Task: estimate the r²SCAN result for Ga2SiSe [Cm].
Answer: energy relative to the I-42d order 62.09 meV/atom